Simulation summary

CuFeS2 in I-42d
functional: r2SCAN meta-GGA
volume of the unit cell: 288.0 Å³
number of atoms in the cell: 16

InGa3P2As2 in Pmm2
functional: DFT (PBEsol)
conventional cell volume (8 atoms): 181.0 Å³

Mg5CdTe3Se3 in Pmm2
functional: r2SCAN meta-GGA
cell volume (Z = 1): 285.8 Å³
volume per atom: 23.82 Å³

ZrNb5N6 (zirconium niobium nitride) in R32
functional: DFT (PBEsol)
volume of the conventional unit cell (hexagonal axes): 382.5 Å³
number of formula units Z: 3

Na4SiO4 in P-1
functional: DFT (PBE)
volume of the conventional unit cell (Z = 2): 239.5 Å³

InNbTe3 (indium niobium telluride) in P3
functional: r²SCAN+rVV10
cell volume: 1876 Å³
number of formula units Z: 12

Ga4NP2Sb in P3m1
functional: HSE06 hybrid DFT
unit cell volume (8 atoms): 159.3 Å³

Pt5AlGe (platinum aluminum germanide) in P4/mmm
functional: MS-PBEl
cell volume: 107.0 Å³
number of atoms in the cell: 7

Ba2CuAl2 in R-3m
functional: MACE-MPA-0 (machine-learned potential)
unit-cell volume (hexagonal axes, 15 atoms): 514.8 Å³

NaLiB2O4 in P21/c
functional: r²SCAN+rVV10
cell volume V: 306.2 Å³
number of atoms in the cell: 32
volume per atom: 9.570 Å³

La-Pt-Al compound LaPtAl in P21/m
functional: r2SCAN meta-GGA
unit cell volume (18 atoms): 394.6 Å³

InSiTe2S in C2
functional: r²SCAN+D3(BJ)
volume of the unit cell: 566.7 Å³
number of formula units Z: 4

Li3CoC4 (lithium cobalt carbide) in Immm
functional: r2SCAN meta-GGA
remark: doubtful: two programs disagree under PBEsol
volume of the conventional unit cell: 160.0 Å³
number of formula units Z: 2

InB5P4As2 in P3m1
functional: GFN1-xTB (tight binding)
unit-cell volume: 165.9 Å³
number of atoms in the cell: 12

Na3VO4 in P21/c
functional: r2SCAN meta-GGA
unit cell volume (32 atoms): 409.0 Å³

BaSiSeS2 in Pnma
functional: r2SCAN meta-GGA
cell volume: 511.6 Å³
number of atoms in the cell: 20
volume per atom: 25.58 Å³

rocksalt VO in Fm-3m
functional: DFT-LDA
remark: not the ground state; doubtful
conventional cell volume: 67.98 Å³
number of atoms in the cell: 8

As4Te3S3 in Cm
functional: PET-OMAD-S+D3(BJ) (machine-learned potential)
unit cell volume: 446.1 Å³
number of atoms in the cell: 20
volume per atom: 22.31 Å³

CuO (copper oxide) in P63mc
functional: r2SCAN meta-GGA
volume of the conventional unit cell (4 atoms): 44.49 Å³

Ti6O9(BO3)N in P-6
functional: r2SCAN meta-GGA
cell volume (20 atoms): 212.4 Å³
volume per atom: 10.62 Å³

WP (tungsten phosphide) in I41md
functional: r²SCAN+SOC
unit-cell volume (Z = 4): 115.8 Å³

TaNb3Ni2 in Amm2
functional: HSE06 hybrid DFT
volume of the conventional unit cell: 183.0 Å³
number of atoms in the cell: 12

Ca3PdO4 (calcium palladium oxide) in Cmmm
functional: r²SCAN+rVV10
cell volume: 429.4 Å³
number of atoms in the cell: 32
volume per atom: 13.42 Å³

K2NiAs2 (potassium nickel arsenide) in Cmcm
functional: MACE-MPA-0 (machine-learned potential)
unit cell volume (Z = 4): 553.3 Å³
volume per atom: 27.67 Å³